Simulation summary

Calculations on Sn<sub>6</sub>AuPt (C2/m) with DFT (r2SCAN) yield a nearest neighbours (Pt–Sn) of 2.66 Å and a nearest neighbours (Au–Sn) of 2.75 Å. With r2SCAN+rVV10, we obtain for SrInAs (P3m1) a nearest neighbours (In–As) of 2.79 Å and a nearest neighbours (Sr–As) of 3.08 Å. Calculations on LiHfSnS4 (Imma) with DFT (r2SCAN) yield a nearest neighbours (Li–S) of 2.45 Å, a nearest neighbours (Hf–S) of 2.53 Å and a nearest neighbours (Sn–S) of 2.67 Å. Calculations on Ba5In2 (C2/c) with DFT (r2SCAN) yield a nearest neighbours (Ba–In) of 3.48 Å. With r2SCAN+U, we obtain for V<sub>2</sub>In<sub>3</sub>F<sub>9</sub> (R-3c) a nearest neighbours (V–F) of 1.89 Å and a nearest neighbours (In–F) of 2.54 Å. With DFT (r2SCAN), we obtain for VAuS<sub>2</sub> (P6<sub>3</sub>/mmc) a nearest neighbours (Au–S) of 2.33 Å and a nearest neighbours (V–S) of 2.36 Å. Calculations on In<sub>2</sub>Pt<sub>3</sub>PdTe<sub>6</sub> (P-3m1) with r2SCAN+rVV10 yield a nearest neighbours (Pt–Te) of 2.64 Å, a nearest neighbours (Pd–Te) of 2.74 Å and a nearest neighbours (Pt–In) of 2.82 Å. With r2SCAN+rVV10, we obtain for SrCsAsS<sub>4</sub> (P2<sub>1</sub>/m) a nearest neighbours (As–S) of 2.16 Å, a nearest neighbours (Sr–S) of 3.01 Å and a nearest neighbours (Cs–S) of 3.52 Å. With r2SCAN+rVV10, we obtain for AlAc<sub>4</sub>Te<sub>3</sub> (Pm-3m) a nearest neighbours (Ac–Te) of 3.34 Å and a nearest neighbours (Al–Ac) of 3.34 Å. Calculations on CaZn5Ga2 (Immm) with DFT (r2SCAN) yield a nearest neighbours (Zn–Ga) of 2.48 Å and a nearest neighbours (Ca–Ga) of 3.12 Å. Calculations on GaO (Immm) with DFT (r2SCAN) yield a nearest neighbours (Ga–O) of 1.95 Å. Calculations on scheelite-type SmAsO<sub>4</sub> with DFT (r2SCAN) yield a nearest neighbours (As–O) of 1.70 Å and a nearest neighbours (Sm–O) of 2.40 Å. With DFT (r2SCAN), we obtain for GeIrSe (P2<sub>1</sub>) a nearest neighbours (Ge–Ir) of 2.40 Å and a nearest neighbours (Ir–Se) of 2.45 Å. Calculations on Pd<sub>5</sub>TaMg<sub>4</sub> (P4/mmm) with DFT (r2SCAN) yield a nearest neighbours (Mg–Pd) of 2.73 Å and a nearest neighbours (Ta–Pd) of 2.81 Å. With r2SCAN+rVV10, we obtain for PdCaCl<sub>6</sub> (P-31c) a nearest neighbours (Pd–Cl) of 2.34 Å and a nearest neighbours (Ca–Cl) of 2.71 Å. With DFT (r2SCAN), we obtain for Ag<sub>3</sub>Y<sub>3</sub>TeS<sub>8</sub> (R-3m) a nearest neighbours (Te–S) of 2.67 Å, a nearest neighbours (Y–S) of 2.73 Å and a nearest neighbours (Ag–S) of 2.80 Å. With DFT (r2SCAN), we obtain for RbSF<sub>5</sub> (Pnma) a nearest neighbours (S–F) of 1.61 Å and a nearest neighbours (Rb–F) of 2.89 Å. With DFT (r2SCAN), we obtain for LaRhBN (P4/nmm) a nearest neighbours (B–N) of 1.46 Å, a nearest neighbours (Rh–B) of 2.22 Å and a nearest neighbours (La–N) of 2.50 Å. With DFT (r2SCAN), we obtain for HgCaLi<sub>2</sub>Cl<sub>6</sub> (R3) a nearest neighbours (Li–Cl) of 2.47 Å, a nearest neighbours (Hg–Cl) of 2.61 Å and a nearest neighbours (Ca–Cl) of 2.70 Å. Calculations on MnNi4Pt4 (I4/mmm) with DFT (r2SCAN) yield a nearest neighbours (Mn–Pt) of 2.55 Å and a nearest neighbours (Ni–Ni) of 2.60 Å. With DFT (r2SCAN), we obtain for BiYCa<sub>2</sub>O<sub>6</sub> (R-3) a nearest neighbours (Bi–O) of 2.10 Å, a nearest neighbours (Y–O) of 2.25 Å and a nearest neighbours (Ca–O) of 2.31 Å. Calculations on RaBeH4 (Ama2) with DFT (r2SCAN) yield a nearest neighbours (Be–H) of 1.42 Å and a nearest neighbours (Ra–H) of 2.64 Å. Calculations on marcasite-type NiAs<sub>2</sub> with DFT (r2SCAN) yield a nearest neighbours (Ni–As) of 2.35 Å. With DFT (r2SCAN), we obtain for Pd5HgAs (P4/mmm) a nearest neighbours (Pd–As) of 2.49 Å and a nearest neighbours (Pd–Hg) of 2.84 Å.